First-principles data

* hcp zinc, starting from hexagonal close packing: PBEsol basal-plane ρe-ph at room temperature 5.296 μΩ-cm, phonon-limited resistivity along the c axis at room temperature 5.924 μΩ-cm, EPC constant λ 0.409, electronic MFP λe (T = 300 K) 17.96 nm; vs experimental value: resistivity 5.8 μΩ cm (single crystal, in the basal plane, 273 K), resistivity 6 μΩ cm (along c, heading says room temperature, text says near 0 C), electron–phonon coupling constant 0.38 (hcp)
* Ti3ZnC2 (P63/mmc): r²SCAN basal-plane ρe-ph at room temperature 17.87 μΩ-cm, phonon-limited resistivity along the c axis at room temperature 76.40 μΩ-cm, EPC constant λ 0.280, electronic MFP λe (T = 300 K) 8.458 nm
* SrPd3Au2 (P6/mmm): r²SCAN basal-plane ρe-ph at room temperature 27.93 μΩ-cm, phonon-limited resistivity along the c axis at room temperature 9.034 μΩ-cm, EPC constant λ 0.286, electronic MFP λe (T = 300 K) 13.27 nm
* Hf2Ta3Rh (R-3m): r²SCAN basal-plane ρe-ph at room temperature 26.21 μΩ-cm, phonon-limited resistivity along the c axis at room temperature 15.16 μΩ-cm, EPC constant λ 0.205, electronic MFP λe (T = 300 K) 12.35 nm